First-principles data

Q: What does PBEsol give for Rh2Co3Ni (space group P3m1)?
A: The cell volume (6 atoms) is 70.05 Å³.

Q: What does HSE06 give for InGaAl3Sb5 (space group Cm)?
A: The unit cell volume (20 atoms) is 606.2 Å³ and the volume per atom is 30.31 Å³.

Q: What does r²SCAN give for Ca6ZrS8 (space group Fm-3m)?
A: The unit cell volume (Z = 4) is 1447 Å³.

Task: estimate the r²SCAN result for YAg3Zn (space group P21/m).
Answer: cell volume V 194.0 Å³ and number of atoms in the cell 10